Computed values

HfB2 deposited on 6H-SiC (000-1) by r2SCAN meta-GGA -> interfacial energy 1.55 J/m^2
TaB on Ga2AsP(001) by r2SCAN meta-GGA -> interfacial energy 1.79 J/m^2
ZrAl3 deposited on InAlP2 (110) by r2SCAN meta-GGA -> interfacial energy 0.58 J/m^2
Mo on CdSe(10-10) by r2SCAN meta-GGA -> interfacial energy 1.16 J/m^2
PtSi deposited on ZnS (001) by r2SCAN meta-GGA -> interfacial energy 1.03 J/m^2
ScCu on 3C-SiC(001) by r2SCAN meta-GGA -> interfacial energy 0.83 J/m^2
GdSi2 on Si(001), with segregated Sr by r2SCAN meta-GGA -> interfacial energy 0.55 J/m^2
TaAl3 deposited on GaN (000-1) by r2SCAN meta-GGA -> interfacial energy -0.25 J/m^2
WC deposited on InGaP2 (001) by r2SCAN meta-GGA -> interfacial energy 2.12 J/m^2
LaSi deposited on AlGaSb2 (001) by r2SCAN meta-GGA -> interfacial energy -0.15 J/m^2
Pt3Ga on diamond(001) by r2SCAN meta-GGA -> interfacial energy 3.98 J/m^2
CoSi deposited on β-Ga2O3 (001) by r2SCAN meta-GGA -> interfacial energy 1.81 J/m^2